Within r2SCAN+rVV10, Cs6PbS4 [P6_3mc, hexagonal] is found to have a rms displacement at 298 K (Cs, c) of 0.204 Å, a rms displacement at 298 K (Cs, perpendicular to c) of 0.180 Å, a rms displacement at 298 K (Pb, c) of 0.167 Å, a rms displacement at 298 K (Pb, perpendicular to c) of 0.137 Å, a rms displacement at 298 K (S, c) of 0.198 Å and a rms displacement at 298 K (S, perpendicular to c) of 0.175 Å. C28H36N2 [P-1, triclinic] was studied in r2SCAN+rVV10, where its energy above hull equals 117 meV/atom, its cohesive energy equals 4.76 eV/atom and its density equals 1.17 g/cm³. Within r2SCAN+rVV10, C22H24N6O12Zn2 [P-1] is found to have a nearest neighbours (H–O) of 0.97 Å, a nearest neighbours (H–C) of 1.08 Å, a nearest neighbours (C–O) of 1.25 Å, a nearest neighbours (N–C) of 1.31 Å, a nearest neighbours (C–C) of 1.39 Å and a nearest neighbours (Zn–O) of 1.97 Å. Ca2Mn2Si4O11(OH)4·2H2O [C2, monoclinic] was studied in r2SCAN+U, where its mean spins with what they induce (Mn) equals 4 μB. Within DFT-PBEsol, KZrF5 [Immm, orthorhombic] (-1.5% (001) biaxial strain, out-of-plane dimension fixed) is found to have a lowest optical phonon at the zone centre (negative if imaginary) of 27.57 cm⁻¹, a mean electronic relative permittivity of 1.960 and a long-wavelength refractive index (mean over directions) of 1.400. BaCa3Te4 [P6_3/mmc, hexagonal] was studied in r2SCAN+rVV10, where its elastic constant (C11) equals 64.4 GPa, its elastic constant (C12) equals 23.9 GPa, its elastic constant (C13) equals 25.9 GPa, its elastic constant (C33) equals 68.3 GPa and its elastic constant (C44) equals 29.9 GPa. PtCu6 [R-3m, rhombohedral] was studied in DFT-r2SCAN, where its density equals 11.3 g/cm³. Within DFT-r2SCAN, Sr2Ca3Au4 [P2_1/c, monoclinic] is found to have a states at the Fermi level per eV per atom of its element (Sr 4d) of 0.55, a states at the Fermi level per eV per atom of its element (Ca 3d) of 0.40 and a states at the Fermi level per eV per atom of its element (Au 5d) of 0.034. Within r2SCAN+rVV10, BiZnCl5 [C2/c] is found to have a nearest neighbours (Zn–Cl) of 2.26 Å and a nearest neighbours (Bi–Cl) of 2.70 Å. Within r2SCAN+rVV10, Tl2SeBr4Cl2 [I4/mmm, tetragonal] is found to have a nearest neighbours (Se–Cl) of 2.40 Å, a nearest neighbours (Se–Br) of 2.57 Å and a nearest neighbours (Tl–Br) of 3.56 Å. Hf3Ti2Ge3 [P6_3/mcm, hexagonal] was studied in DFT-r2SCAN, where its states at Fermi level with spin-orbit coupling equals 0.44 per eV per atom. Within DFT-r2SCAN, Ba2LaSbO6 [Fm-3m] is found to have a lowest optical phonon at the zone centre (negative if imaginary) of -110.5 cm⁻¹. Within DFT-r2SCAN, barium peroxide [C2/c, monoclinic] is found to have a field gradient Vzz (Ba) of 7.53 ×10²¹ V/m², a field gradient's asymmetry (Ba) of 0.32, a quadrupole coupling size (Ba) of 43.0 MHz, a highest NQR line (Ba) of 21.9 MHz, a field gradient Vzz (O) of 28.7 ×10²¹ V/m² and a field gradient's asymmetry (O) of 0.04. Within DFT-r2SCAN, AlInWO6 [P312, trigonal] (+2% (10-10) biaxial strain, out-of-plane dimension fixed) is found to have a computed smallest direct gap of 2.790 eV. Within DFT-r2SCAN, ZrFe4Al [F-43m] is found to have a shear modulus of 75 GPa. Lu6IrO12 [R-3, rhombohedral] was studied in DFT-r2SCAN, where its hole mass (in the ab plane) equals 5.2 m_e and its hole mass (along c) equals 10 m_e.